Computed values

Q: What does DFT (r2SCAN) give for orthorhombic PtV3B4 (Pmmm, #47)?
A: The magnetisation μ0M is 0.21 T and the spin polarization ratio at the Fermi level is 11 %.

Task: estimate the r2SCAN+U result for Sr2MnCrO6 (Fm-3m).
Answer: magnetisation μ0M 0.11 T and spin polarization ratio at the Fermi level -100 %

Q: What does r2SCAN+rVV10 give for orthorhombic La7GeP5 (Cmcm, #63)?
A: The magnetisation μ0M is 0.024 T and the spin polarization ratio at the Fermi level is -1 %.

Q: What does r2SCAN+U give for trigonal SnCrNaF6 (P-31c, #163)?
A: The magnetisation μ0M is 0.27 T.